PET-OMAD-S (machine-learned potential) gives Zr4P3N (No. 221) a unit cell volume of 132.0 Å³ and a number of atoms in the cell of 8.
r2SCAN gives Ag2Zn2Pt (No. 8) a volume of the conventional unit cell (Z = 2) of 153.4 Å³.
HSEsol predicts that Rh2PdAuNi4Ge4 (I4mm) has a cell volume V of 310.3 Å³ and a number of formula units Z of 2.
r2SCAN predicts that ZrSc3Se4 (No. 221) has a cell volume V (Z = 1) of 163.0 Å³.
r2SCAN+D3(BJ) gives CClN (No. 107) (remark: doubtful) a cell volume of 140.2 Å³ and a number of atoms in the cell of 6.
r2SCAN predicts that ZnLaC (No. 12) has a conventional cell volume (Z = 4) of 245.4 Å³.
r2SCAN predicts that Pt3In2 (P63/mmc) has a cell volume of 377.2 Å³ and a number of formula units Z of 4.
r2SCAN predicts that Pt2CoMo (No. 2) has a conventional cell volume (Z = 20) of 1126 Å³.
r2SCAN gives MgPdF4 (Cmmm) a volume of the unit cell of 150.1 Å³ and a number of formula units Z of 2.
rVV10 predicts that BiTeI (P3m1) has a unit cell volume (Z = 1) of 118.1 Å³.
r2SCAN predicts that NbLaO4 (No. 13) has a cell volume of 165.5 Å³ and a number of atoms in the cell of 12.
r2SCAN+rVV10 predicts that ZnSrGe2 (No. 63) has a conventional cell volume (Z = 4) of 348.2 Å³.
r2SCAN+D3(BJ)-ATM gives GaInGe2Te6 (No. 149) a volume of the unit cell of 312.2 Å³, a number of formula units Z of 1 and a volume per atom of 31.22 Å³.
r2SCAN predicts that CePbOS2 (No. 129) has a conventional cell volume of 215.1 Å³, a number of formula units Z of 2 and a volume per atom of 21.51 Å³.
PET-OMat-S+D3(BJ) (machine-learned potential) gives Ag2GaAlS4 (I-4) a volume of the unit cell (16 atoms) of 336.2 Å³.
HSE06 gives Y3PSb2 (P-3m1) a unit cell volume (Z = 1) of 162.9 Å³.
PBEsol gives Cu3NaS2 (No. 12) a conventional cell volume of 381.4 Å³ and a number of atoms in the cell of 24.
r2SCAN predicts that MgP4 (P21/c) has a unit cell volume (Z = 2) of 197.4 Å³.
PBEsol gives YScAlN3 (C2/c) a volume of the conventional unit cell (Z = 4) of 274.8 Å³.
rigid-ion Morse (force field) predicts that GeTi3O8 (C2/m) has a volume of the conventional unit cell (24 atoms) of 244.6 Å³.
HSE06 predicts that Zn4CdO5 (No. 139) has a volume of the unit cell of 212.7 Å³ and a number of formula units Z of 2.
HSE06 predicts that NbTlK2O4 (No. 121) has a unit cell volume (16 atoms) of 330.0 Å³.
rev-vdW-DF2 predicts that Hf2Zr3S7Se3 (No. 156) has a cell volume of 346.8 Å³ and a number of formula units Z of 1.
PBEsol predicts that beta-Sn (No. 141) has a cell volume V (4 atoms) of 106.7 Å³.
SOGGA11 gives MgLaCuGa2 (I-4m2) a conventional cell volume (10 atoms) of 214.7 Å³.
PBE gives Pb2Cs2IBr5 (No. 139) a unit cell volume of 894.3 Å³ and a number of atoms in the cell of 20.
r2SCAN gives Ta3NpK4O12 (No. 229) a cell volume V of 537.2 Å³ and a number of formula units Z of 2.
r2SCAN predicts that SrAl3CmO7 (No. 35) has a unit cell volume of 637.0 Å³, a number of atoms in the cell of 48 and a volume per atom of 13.27 Å³.
vdW-DF-cx gives Al5AuPtLa (No. 44) a cell volume V of 304.5 Å³ and a number of formula units Z of 2.
r2SCAN predicts that IrRu5Nb2 (No. 47) has a unit-cell volume of 116.7 Å³ and a number of formula units Z of 1.
PBEsol gives ScCa2O3F (No. 129) a cell volume V of 191.0 Å³, a number of atoms in the cell of 14 and a volume per atom of 13.64 Å³.
r2SCAN gives Al5Zn3La2 (No. 72) a cell volume of 803.6 Å³ and a number of formula units Z of 4.